DFT results

Calculations on Nb5B6 (Cmmm) with DFT (r2SCAN) yield a free-carrier plasma energy without interband screening of 5.05 eV, a minimum unscreened plasma energy over polarizations of 4.78 eV, an energy of the lowest-lying plasmon of 22.95 eV, a solar energy absorption of an opaque layer of 41 %, a luminous transmittance of a 10 nm thick film of 24 % and a hyperbolic window width of 0.00 eV. Calculations on In3Al2P2As3 (R3m) ((0001) in-plane biaxial strain of +1%, no out-of-plane cell relaxation) with DFT (r2SCAN) yield a theoretical minimum direct band gap of 0.859 eV. With r2SCAN with HSE06 band edges, we obtain for a Ga vacancy in GaAlP2 (I-42d) (remark: further charges may be stable) a N_unpaired (q = +3) of 0.00, a N_unpaired (q = +1) of 0.00, a N_unpaired (q = -1) of 2, a N_unpaired (q = -2) of 1 and a N_unpaired (q = -3) of 0.00. Calculations on Ni substituting for Cu in CsCuAl2Te4 (Ima2) with the study of a defect (r2SCAN+rVV10, along one configuration coordinate) yield a room-temperature linewidth of the acceptor emission band of 0.28 eV and a HR factor of the defect of 8.3. With DFT (PBEsol), we obtain for Cu3Al (P63/mmc) a density of states within about 0.2 eV of the Fermi energy of 0.316 states/eV per atom. With DFT (r2SCAN), we obtain for CaFeIrSi2 (I-4m2) a density of states at the Fermi level with spin-orbit coupling of 0.39 per eV per atom and a cohesive energy with SOC of 5.15 eV/atom. With HSE06 + SOC, we obtain for the interface of In0.625Al0.375As with AlSb, coherently strained to (001)-oriented GaSb a CBO (AlSb − In0.625Al0.375As) of 0.935 eV, a VBO (In0.625Al0.375As − AlSb) of -0.277 eV, a theoretical Eg(In0.625Al0.375As) of 0.798 eV and a theoretical Eg(AlSb) of 1.456 eV. With r2SCAN+rVV10, we obtain for Ba2PdAl (R3m) a reflectance at 450 nm of 49 %, a reflectance at 550 nm of 60 %, a reflectance at 633 nm of 63 % and a reflectance at 650 nm of 63 %.